{"compound": "Ca-Co-Ag compound Ca2Co3Ag", "space_group": "R-3m", "method": "DFT-HSE06", "density of states within about 0.2 eV of the Fermi energy [states/eV per atom]": 0.281, "spin polarization ratio near the Fermi energy [%]": 2.74, "max. atomic spin moment ms [μB]": 1.940}